First-principles data

We ran r2SCAN on hexagonal Pd2SbTe (No. 187) and found that its hyperbolic window width is 0.00 eV and its average interband ε₂ between 800 and 2500 nm is 52.

We ran r2SCAN on ZnCrSnSe4 (Imma) and found that its Zn 3d PDOS per atom integrated over occupied states is 10, its DOS-weighted average of E − EF over occupied Zn 3d states is -7.94 eV, its Cr 3d PDOS per atom integrated over occupied states is 4.7, its DOS-weighted average of E − EF over occupied Cr 3d states is -2.89 eV, its Sn 5s PDOS per atom integrated over occupied states is 1.5 and its DOS-weighted average of E − EF over occupied Sn 5s states is -7.41 eV.

We ran r2SCAN on rhombohedral Cr2NRh2 (No. 166) and found that its logarithmic derivative of the magnetic moment with respect to volume is 1.96 and its bulk modulus −V(∂P/∂V) is 211 GPa.

We ran r2SCAN on orthorhombic CuMg3Zn2 (No. 65) and found that its optical reflectivity R at 450 nm is 82 %, its optical reflectivity R at 550 nm is 86 %, its optical reflectivity R at 633 nm is 88 % and its optical reflectivity R at 650 nm is 88 %.

When a Hf–Al defect pair (Hf_Si–Al_Si) in quartz (O2Si) (No. 154) is calculated with HSE06 (remark: shallow levels aren't counted), the q_min (most negative stable charge) is -1 e.

We ran r2SCAN on ottemannite S3Sn2 (No. 62) and found that its temperature derivative of the valence band maximum energy at 300 K without thermal expansion is 0.16 meV/K, its zero-point renormalization of the valence band maximum at fixed lattice parameters is 52 meV and its VBM renormalization at 300 K without thermal expansion is 88 meV.

We ran r2SCAN on SrSiO3 (R-3c) and found that its E_above_hull is 83 meV atom⁻¹, its cohesion energy is 6.18 eV/atom and its crystallographic density Dx is 3.68 g cm⁻³. In experiments on SrSiO3 (monoclinic, C2/c), the density is 3.65 g/cm³.

When rhombohedral LaS6ScY2 (No. 146) is calculated with r2SCAN+rVV10, the upper bound on the polarization switching barrier is 184 meV atom⁻¹, the upper bound on the polar well depth is 184 meV atom⁻¹, the intrinsic coercive field Ec (upper bound) is 33.8 MV/cm and the excess energy of the non-polar reference phase over the polar crystal is 184 meV atom⁻¹.